Calculated properties

Formula & Space group & System & Method & Remark & Result \\
\hline
t-HfO₂ & - & O vacancy & DD-RSH-CAM & further charges may be stable & (0/+2) level relative to the valence band maximum 5.30 eV; (0/+2) level's depth below the conduction band minimum 2.10 eV \\
cubic CdTe(110)/γ-AgI(110) & - & - & HSE06 & not checked against measurements & band offset VBM(CdTe) − VBM(AgI) 0.30 eV; band offset CBM(CdTe) − CBM(AgI) -0.67 eV \\
Ga₂NbTi₃N₂ & P3m1 & - & HISS & - & computed energy band gap 0.0 eV \\
C12H20CoN2O12 & P-1 & - & r2SCAN+U+rVV10 & - & principal EFG component Vzz at the N site 3.96 ×10²¹ V/m²; N-site field-gradient asymmetry parameter 0.05; magnitude of the N quadrupole coupling constant 1.96 MHz; position of the highest-frequency peak in the nitrogen NQR spectrum 1.49 MHz; principal EFG component Vzz at the Co site 10.2 ×10²¹ V/m²; Co-site field-gradient asymmetry parameter 0.57 \\
Zr2CoIr3In2 & C222 & +3% biaxial strain in the (010) plane & HSEsol & - & D(E) averaged from about 0.2 eV below to about 0.2 eV above EF 0.214 states/eV per atom; spin polarization P close to the Fermi level 55.17 %; largest local spin magnetic moment μ_spin 1.758 μ_B; strain energy -102.0 meV atom⁻¹; mean in-plane stress σ∥ (positive = tensile) 1.095 GPa \\
TiNiPtGa & I-4m2 & - & r2SCAN & metallic, and in good metals electrons carry most of the heat & ratio of bulk modulus to shear modulus 2.68; P-wave velocity VP 5.09 km s⁻¹; shear sound velocity 2.54 km s⁻¹; Debye-averaged speed of sound 2.85 km s⁻¹; Debye temperature 353 K; minimum lattice thermal conductivity 0.98 W/m-K \\
CoN & F-43m & neutral N vacancy, N-rich & r2SCAN & - & formation energy before relaxation 1.15 eV; change in total magnetic moment 0.3 μ_B \\
GaSrTeO₆ & P3̄1c & - & r2SCAN & - & magnitude of the Ga quadrupole coupling constant 6.69 MHz; position of the highest-frequency peak in the gallium NQR spectrum 3.35 MHz; principal EFG component Vzz at the Te site 2.05 ×10²¹ V/m²; Te-site field-gradient asymmetry parameter 0.00; principal EFG component Vzz at the O site 7.81 ×10²¹ V/m²; O-site field-gradient asymmetry parameter 0.92 \\